Calculated properties

When Ta4PtC2 in Cmcm is calculated with r2SCAN meta-GGA, the Ta 5d orbital occupancy per atom is 3.8, the occupied Ta 5d band centre relative to E_F is -3.56 eV, the Pt 5d orbital occupancy per atom is 8.8, the occupied Pt 5d band centre relative to E_F is -4.53 eV, the C 2p orbital occupancy per atom is 3.3 and the occupied C 2p band centre relative to E_F is -4.83 eV.
When BiZnFeO5 in P21/c is calculated with r²SCAN+U, the Bi 6s orbital occupancy per atom is 1.0, the occupied Bi 6s band center relative to the valence band maximum is -9.42 eV, the Bi 6p orbital occupancy per atom is 1.1, the occupied Bi 6p band center relative to the valence band maximum is -4.47 eV, the Zn 3d orbital occupancy per atom is 9.9 and the occupied Zn 3d band center relative to the valence band maximum is -4.50 eV.
We ran r²SCAN+rVV10 on C6H16I2N2Pt in No. 15 and found that its C 2p orbital occupancy per atom is 3.0, its occupied C 2p band center relative to the valence band maximum is -5.74 eV, its I 5p orbital occupancy per atom is 5.4 and its occupied I 5p band center relative to the valence band maximum is -1.24 eV.
When SrLa8 in No. 139 is calculated with r2SCAN meta-GGA, the La 5d orbital occupancy per atom is 2.4, the occupied La 5d band centre relative to E_F is -0.84 eV, the La 4f orbital occupancy per atom is 0.1 and the occupied La 4f band centre relative to E_F is -0.56 eV.
When Y4Co3 in P-3 is calculated with r2SCAN meta-GGA, the Y 4d orbital occupancy per atom is 2.1, the occupied Y 4d band centre relative to E_F is -1.64 eV, the Co 3d orbital occupancy per atom is 7.9 and the occupied Co 3d band centre relative to E_F is -1.94 eV.
When HfZr2AuN in No. 123 is calculated with r2SCAN meta-GGA, the N 2p orbital occupancy per atom is 4.1 and the occupied N 2p band centre relative to E_F is -5.47 eV.
We ran r2SCAN meta-GGA on WMoGe4 in No. 123 and found that its Ge 4p orbital occupancy per atom is 2.6 and its occupied Ge 4p band centre relative to E_F is -4.58 eV.
When ScZnSn2 in P4/mmm is calculated with r2SCAN meta-GGA, the Sc 3d orbital occupancy per atom is 2.1, the occupied Sc 3d band centre relative to E_F is -2.16 eV, the Zn 3d orbital occupancy per atom is 10, the occupied Zn 3d band centre relative to E_F is -7.69 eV, the Sn 5s orbital occupancy per atom is 1.5 and the occupied Sn 5s band centre relative to E_F is -7.59 eV.
When ZrMn4Ge6 in No. 42 is calculated with r2SCAN meta-GGA, the Ge 4p orbital occupancy per atom is 2.8 and the occupied Ge 4p band centre relative to E_F is -3.60 eV.
We ran r²SCAN+U on CaFeTeO6 in No. 163 and found that its Fe 3d orbital occupancy per atom is 5.6, its occupied Fe 3d band center relative to the valence band maximum is -5.88 eV, its Te 5s orbital occupancy per atom is 0.7, its occupied Te 5s band center relative to the valence band maximum is -9.61 eV, its Te 5p orbital occupancy per atom is 1.2 and its occupied Te 5p band center relative to the valence band maximum is -5.58 eV.
We ran r2SCAN meta-GGA on La2Ir4AuSn3 in No. 115 and found that its Au 5d orbital occupancy per atom is 9.6, its occupied Au 5d band centre relative to E_F is -4.79 eV, its Sn 5s orbital occupancy per atom is 1.4, its occupied Sn 5s band centre relative to E_F is -8.17 eV, its Sn 5p orbital occupancy per atom is 2.7 and its occupied Sn 5p band centre relative to E_F is -3.59 eV.
When HfRuIrAl in No. 216 is calculated with r2SCAN meta-GGA, the Hf 5d orbital occupancy per atom is 2.9, the occupied Hf 5d band center relative to the valence band maximum is -3.69 eV, the Ru 4d orbital occupancy per atom is 7.5, the occupied Ru 4d band center relative to the valence band maximum is -2.78 eV, the Ir 5d orbital occupancy per atom is 8.0 and the occupied Ir 5d band center relative to the valence band maximum is -3.73 eV.
We ran r2SCAN meta-GGA on BaBiF5 in No. 15 and found that its F 2p orbital occupancy per atom is 5.7 and its occupied F 2p band center relative to the valence band maximum is -2.65 eV.
When Sn3GeSe4 in P2/c is calculated with r²SCAN+rVV10, the Sn 5s orbital occupancy per atom is 1.9, the occupied Sn 5s band centre relative to E_F is -6.40 eV, the Sn 5p orbital occupancy per atom is 1.8, the Ge 4s orbital occupancy per atom is 1.9, the occupied Ge 4s band centre relative to E_F is -7.62 eV and the Ge 4p orbital occupancy per atom is 1.9.
When AlCrTaO6 in No. 102 is calculated with r²SCAN+U, the Al 3p orbital occupancy per atom is 0.6, the occupied Al 3p band center relative to the valence band maximum is -4.69 eV, the Cr 3d orbital occupancy per atom is 3.9, the occupied Cr 3d band center relative to the valence band maximum is -3.19 eV, the Ta 5d orbital occupancy per atom is 2.3 and the occupied Ta 5d band center relative to the valence band maximum is -4.51 eV.
We ran r²SCAN+U on CsGaVF6 in P312 and found that its Cs 5p orbital occupancy per atom is 6.0, its occupied Cs 5p band center relative to the valence band maximum is -8.58 eV, its Ga 4s orbital occupancy per atom is 0.4, its occupied Ga 4s band center relative to the valence band maximum is -9.32 eV, its Ga 4p orbital occupancy per atom is 0.5 and its occupied Ga 4p band center relative to the valence band maximum is -7.46 eV.